rhombohedral CoMn$_{3}$O$_{8}$ (R$\bar{3}$m, no. 166) / r2SCAN+U / volume of the conventional unit cell (hexagonal axes): 387.4 Å³ / number of formula units Z: 3 / volume per atom: 10.76 Å³
TlSrPuCl6 (P-31c) / r2SCAN+rVV10 / volume of the conventional unit cell (Z = 2): 598.9 Å³ / volume per atom: 33.27 Å³
chalcopyrite cadmium germanium arsenide (I$\bar{4}$2d, no. 122) / PET-MAD-S 1.6 (machine-learned potential) / volume of the conventional unit cell (16 atoms): 404.3 Å³ / volume per atom: 25.27 Å³
wurtzite cadmium sulfide (P6$_{3}$mc, no. 186) / LAK / volume of the conventional unit cell: 106.0 Å³ / number of formula units Z: 2
orthorhombic YGe$_{3}$ (Cmcm, no. 63) / HSE06 / volume of the conventional unit cell: 328.6 Å³ / number of formula units Z: 4
trigonal ordered Ga$_{0.5}$Al$_{0.5}$Se$_{0.5}$S$_{0.5}$ (P3m1, no. 156) / rev-vdW-DF2 / volume of the conventional unit cell: 93.62 Å³ / number of atoms in the cell: 4 / volume per atom: 23.40 Å³
monoclinic Al$_{4}$GaP$_{3}$As$_{2}$ (Cm, no. 8) / PET-MAD-S 1.6 (machine-learned potential) / volume of the conventional unit cell: 428.4 Å³ / number of formula units Z: 2
NaLi2LaP2 (P-3m1) / r2SCAN / volume of the conventional unit cell: 114.4 Å³ / number of atoms in the cell: 6 / volume per atom: 19.06 Å³
tetragonal SrOs$_{2}$O$_{7}$ (I4/mmm, no. 139) / r2SCAN / volume of the conventional unit cell (20 atoms): 243.4 Å³
orthorhombic ordered In$_{0.2}$Al$_{0.8}$P$_{0.6}$As$_{0.4}$ (Imm2, no. 44) / PET-OMAD-S (machine-learned potential) / volume of the conventional unit cell: 446.3 Å³ / number of atoms in the cell: 20
beta-GaAlO3 (C2/m) / r2SCAN+D3(BJ)-ATM / volume of the conventional unit cell: 199.1 Å³ / number of atoms in the cell: 20 / volume per atom: 9.956 Å³
Sr2Mg2Zn2Si3Ge (C2) / HSE03 / volume of the conventional unit cell (20 atoms): 423.1 Å³ / volume per atom: 21.15 Å³
cubic perovskite lead metastannate (Pm$\bar{3}$m, no. 221) / r2SCAN / volume of the conventional unit cell: 67.23 Å³ / number of formula units Z: 1
cubic Na$_{2}$NiH$_{6}$ (Fm$\bar{3}$m, no. 225) / r2SCAN / volume of the conventional unit cell (Z = 4): 348.1 Å³
rhombohedral HfTaC$_{2}$ (R$\bar{3}$m, no. 166) / PBE / volume of the conventional unit cell (hexagonal axes, Z = 3): 141.8 Å³ / volume per atom: 11.82 Å³
gamma-cesium lead iodide / LAK / volume of the conventional unit cell (20 atoms): 1001 Å³
orthorhombic SiSn (C222, no. 21) / LDA / volume of the conventional unit cell: 658.4 Å³ / number of formula units Z: 16
hexagonal Ta$_{4}$Mo$_{3}$ (P6/mmm, no. 191) / PBEsol / volume of the conventional unit cell (7 atoms): 119.7 Å³
monoclinic BaPdP (P2$_{1}$/c, no. 14) / r2SCAN+rVV10 / volume of the conventional unit cell: 298.2 Å³ / number of atoms in the cell: 12
rhombohedral La$_{4}$N$_{3}$S (R$\bar{3}$m, no. 166) / r2SCAN / volume of the conventional unit cell (hexagonal axes, 24 atoms): 485.5 Å³ / volume per atom: 20.23 Å³
monoclinic Si$_{2}$GeO$_{6}$ (C2, no. 5) / SevenNet-0 (machine-learned potential) / volume of the conventional unit cell (Z = 2): 246.6 Å³
tetragonal CuCl$_{2}$ (copper(II) chloride) (P4/mmm, no. 123) / LDA / volume of the conventional unit cell: 68.93 Å³ / number of atoms in the cell: 3
monoclinic RbHgCdBr$_{5}$ (C2/c, no. 15) / r2SCAN+rVV10 / volume of the conventional unit cell (Z = 4): 1075 Å³ / volume per atom: 33.59 Å³
monoclinic CdZn$_{2}$OTe$_{2}$ (Cm, no. 8) / PBEsol / volume of the conventional unit cell (12 atoms): 273.3 Å³
cubic CsNbF$_{6}$ (cesium hexafluoroniobate) (F$\bar{4}$3m, no. 216) / HSE06 / volume of the conventional unit cell: 846.1 Å³ / number of formula units Z: 4
In3AlSb4 (Amm2) / PET-OMat-S (machine-learned potential) / volume of the conventional unit cell: 558.2 Å³ / number of formula units Z: 2
rhombohedral LiY$_{3}$Pd$_{2}$Zn$_{2}$ (R$\bar{3}$m, no. 166) / SevenNet-0 (machine-learned potential) / volume of the conventional unit cell (hexagonal axes, Z = 3): 537.2 Å³ / volume per atom: 22.38 Å³
orthorhombic Y$_{3}$ScSi$_{3}$ (Cmcm, no. 63) / r2SCAN / volume of the conventional unit cell: 622.4 Å³ / number of atoms in the cell: 28
B19 TiPd (Pmma) / rMS-RPBEl / volume of the conventional unit cell: 62.11 Å³ / number of formula units Z: 2
hexagonal Hf$_{4}$AuZnN$_{2}$ (P$\bar{6}$m2, no. 187) / PET-MAD-S 1.6 (machine-learned potential) / volume of the conventional unit cell: 124.9 Å³ / number of atoms in the cell: 8 / volume per atom: 15.61 Å³
orthorhombic lanthanum indate (Pnma, no. 62) / PBEsol / volume of the conventional unit cell: 278.4 Å³ / number of formula units Z: 4 / volume per atom: 13.92 Å³
orthorhombic AuGe$_{2}$SiP$_{4}$ (Fmm2, no. 42) / r2SCAN / volume of the conventional unit cell: 643.8 Å³ / number of formula units Z: 4